Computed values

ZrSiTe (space group P4/nmm) by DFT-LDA -> volume of the unit cell 121.7 Å³, number of formula units Z 2, volume per atom 20.29 Å³
Sn2Pb2Si4C5Ge3 (space group Pm) by DFT (r2SCAN) -> cell volume V 282.7 Å³, number of atoms in the cell 16, volume per atom 17.67 Å³
CdNiO2 (space group R-3m) by r2SCAN+U -> unit cell volume (hexagonal axes) 132.1 Å³, number of atoms in the cell 12, volume per atom 11.01 Å³
ZrV6Ge6 (space group P6/mmm) by DFT (r2SCAN) -> unit cell volume 193.8 Å³, number of atoms in the cell 13, volume per atom 14.91 Å³